DFT results

compound	space group	case	theory	electronic specific-heat coefficient γ [mJ/(mol K²)]
ScRhSnAl4	P4/mmm	-0.5% biaxial strain in the (100) plane	PBEsol+DMFT	5.432
VO (vanadium(II) oxide)	R-3m	started as R-3m	PBEsol+DMFT	6.254